## RbTl4Cl5 (Immm)
r2SCAN+rVV10 results
theoretical minimum vertical gap between the valence and conduction bands: 2.95 eV
theoretical fundamental gap including spin–orbit effects: 2.69 eV